DFT results

r2SCAN meta-GGA predicts that cubic Ga6 La2 Ru1 (Fm3̄m) has a small-sphere absorption in water over the 400–700 nm range of 12 μm²/μm³ and a small-sphere absorption in water over the 700–1350 nm range of 5.8 μm²/μm³.